Task: estimate the r2SCAN+D3(BJ) result for CuAu-ordered Ga2AsP (P-4m2).
Answer: mixing energy relative to GaAs and GaP in the F-43m structure 6.982 meV/atom